Computed values

formula & symmetry & system & method & remark & result \\
\hline
UCoSi2 (uranium cobalt silicide) & Cmcm & - & r2SCAN & - & density of states at the Fermi energy including spin-orbit interaction 0.71 per eV per atom \\
Mg3Cr4(PO4)6 & P-1 & - & r2SCAN+U & - & bulk/shear modulus ratio 1.82; longitudinal wave velocity 8.20 km s⁻¹; S-wave velocity VS 4.62 km s⁻¹; average sound speed v_avg 5.14 km s⁻¹; T_Debye 693 K; minimum lattice contribution to the thermal conductivity 2.0 W/(m·K) \\
MnV5N3 & Cm & double counting: following, bands: pbesol, kelvin: 600 & PBEsol+DMFT at 600 K, paramagnetic & - & DMFT gap in the paramagnetic phase 0.0 eV; DMFT persistent local moment 1.95 Bohr magnetons; DMFT instantaneous local magnetic moment 2.71 Bohr magnetons \\
HgMg2S2Te & P3m1 & - & vdW-DF3-opt1 & - & theoretical bandgap 0.00 eV \\
Ta3Cr5 & Cmmm & +1.5% uniaxial strain along [010] & PBEsol & - & DOS near EF (about ±0.2 eV) 0.692 states/eV per atom; ΔE vs. the undeformed cell 1.879 meV atom⁻¹; uniaxial stress (tension positive) 3.150 GPa \\
LaTiVO6 (lanthanum titanium vanadium oxide) & P3 & - & r2SCAN & - & G 50.0 GPa; elastic modulus 133 GPa; Poisson's ratio ν 0.33; calculated density 4.79 g/cm3; bulk modulus (K) 128 GPa; Ranganathan–Ostoja-Starzewski anisotropy index 1.7 \\
Ni2V3W(PO4)6 & P1 & - & r2SCAN+U & - & average Bader volume of Ni 10.5 Å^3; average Bader volume of V 7.8 Å^3; average Bader volume of W 9.8 Å^3; average Bader volume of P 2.8 Å^3; average Bader volume of O 15.0 Å^3 \\
ScPd7P2 & I4/mmm & Pt substituting for Pd (10-fold site), 1 in 35 & mBEEF & - & DOS near EF (about ±0.4 eV) 0.351 states/eV per atom \\
TeSe2 & P21 & - & r2SCAN+rVV10 and r2SCAN & signs depend on the cell's orientation & e14 component of the piezoelectric stress tensor 0.08 C m⁻²; e16 component of the piezoelectric stress tensor 0.18 C m⁻²; e21 component of the piezoelectric stress tensor 0.69 C m⁻²; e22 component of the piezoelectric stress tensor 1.95 C m⁻²; e23 component of the piezoelectric stress tensor -0.23 C m⁻²; e25 component of the piezoelectric stress tensor -0.06 C m⁻² \\
europium(II) fluoride & Fm-3m & - & RPBE & - & net magnetic moment μ 2.33 μB/atom \\
Ca3Sb2Te2S4 & R-3m & - & r2SCAN+rVV10 & - & distance to the convex hull 31 meV atom⁻¹; cohesive energy (E_coh) 4.10 eV per atom; calculated density 4.30 g/cm3; SOC-corrected formation energy -1.407 eV per atom \\
Sr-Mg-Zn compound Sr2Mg3Zn2 & C2/m & - & r2SCAN & - & volume per atom 27.2 Å^3/atom \\
MnZr2Se4 (manganese zirconium selenide) & C2/m & (201) facet, Mn0.5Se0.5 (out of MnSe2) termination above half a plane of Zr, half a plane of Se, half a plane of Se, half a plane of Zr, Mn0.5Se1.5 (out of MnSe2) and Zr & r2SCAN & - & local magnetic moment of the topmost Mn atoms 4.15 Bohr magnetons \\
Ba2BiAlO6 (barium bismuth aluminum oxide) & Fm-3m & free carriers (electrons) & HSE06 + SOC & - & S (300 K, doping 1e+18 cm⁻³) -279 μV/K; S (300 K, doping 1e+19 cm⁻³) -111 μV/K; S (300 K, doping 1e+20 cm⁻³) -30 μV/K \\
rock-salt ScBi & Fm-3m & - & r2SCAN+rVV10 & - & average QTAIM charge of Sc 1.55 e; average QTAIM charge of Bi -1.55 e \\
ZrTa5C6 (zirconium tantalum carbide) & P-3m1 & - & vdW-DF-cx & - & DOS near EF (about ±0.4 eV) 0.302 states/eV per atom \\
Al6MoO12 (aluminum molybdenum oxide) & R-3 & - & PBEsol0 & - & theoretical Eg^dir 4.809 eV; Voigt–Reuss–Hill shear modulus 130.2 GPa; polycrystalline Young's modulus (Hill) 333.0 GPa; stiffness matrix element C11 420.9 GPa; stiffness matrix element C12 148.6 GPa; stiffness matrix element C13 180.6 GPa \\
Sr-Pd-Pb compound Sr2Pd2Pb & C2/c & - & r2SCAN & - & reflectance at 450 nm 44 %; reflectance at 550 nm 51 %; reflectance at 633 nm 54 %; reflectance at 650 nm 54 % \\
Hf4GaSb & P4/mcc & - & r2SCAN & - & bare conduction-electron plasma energy Ep 3.27 eV; lowest principal unscreened plasma frequency 2.45 eV; lowest-energy plasmon 16.47 eV; solar absorptance of an opaque sample 47 %; VLT (10 nm film) 26 %; width of the hyperbolic region 0.00 eV \\
CdGaAlSSe3 & P1 & - & LDA & doubtful: it includes the strain energy of another functional's geometry & formation energy per atom -0.71 eV per atom \\
Y2Ir6B (yttrium iridium boride) & Fm-3m & - & r2SCAN & - & ratio of absorption cross-section to particle volume for a small sphere suspended in water at wavelengths of 400 to 700 nm 11 μm²/μm³; ratio of absorption cross-section to particle volume for a small sphere suspended in water at wavelengths of 700 to 1350 nm 5.9 μm²/μm³ \\
ZrCr2 & Cmcm & - & r2SCAN & - & ratio of absorption cross-section to particle volume for a small sphere suspended in water at wavelengths of 400 to 700 nm 13 μm²/μm³; ratio of absorption cross-section to particle volume for a small sphere suspended in water at wavelengths of 700 to 1350 nm 4.6 μm²/μm³ \\
La-Au-Zn-Ga compound La2Au4ZnGa3 & P-4m2 & - & r2SCAN & - & worst-axis ρ0λ 33.1 ×10⁻¹⁶ Ω m² \\
C30H32N2O2 & P-1 & at 2 GPa & r2SCAN+D3(BJ) & without LO-TO splitting & highest Γ-point phonon frequency 3213 cm-1 \\